Computed values

Eu3ScBi5 [#63] by PBE+U → volume of the conventional unit cell 1141 Å³, number of formula units Z 4
TaP2O7 [#4] by r2SCAN → volume of the conventional unit cell 280.2 Å³, number of atoms in the cell 20, volume per atom 14.01 Å³
FrNiH [#63] by PBEsol → volume of the conventional unit cell 274.0 Å³, number of formula units Z 4
MoVSe4 [#187] by LDA → volume of the conventional unit cell 113.4 Å³, number of formula units Z 1
YZrF6 [Fm-3m] by PBEsol → volume of the conventional unit cell (32 atoms) 620.5 Å³
Sr2AsCl [#166] by r2SCAN+rVV10 → volume of the conventional unit cell (hexagonal axes) 367.4 Å³, number of atoms in the cell 12
nickeline (NiAs) [P63/mmc] by AM05 → volume of the conventional unit cell (Z = 2) 55.93 Å³, volume per atom 13.98 Å³
WReB [#127] by r2SCAN → volume of the conventional unit cell 142.2 Å³, number of formula units Z 4, volume per atom 11.85 Å³
MoSi2-type Zr2Pd [#139] by LDA → volume of the conventional unit cell (6 atoms) 113.8 Å³
tetragonal LaC2 by BEEF-vdW → volume of the conventional unit cell 103.9 Å³, number of formula units Z 2
K4Np3HfS8 [#166] by r2SCAN+rVV10 → volume of the conventional unit cell (hexagonal axes) 1227 Å³, number of atoms in the cell 48
Ta2PdGe2 [I4/mmm] by r2SCAN → volume of the conventional unit cell (Z = 2) 172.9 Å³, volume per atom 17.29 Å³